DFT results

formula  symmetry  functional  result
Co11Er3B4  P6/mmm  r2SCAN  volume of the conventional unit cell (Z = 1) 208.6 Å³
K3ClI2  P-3m1  PBEsol  volume of the conventional unit cell (6 atoms) 230.5 Å³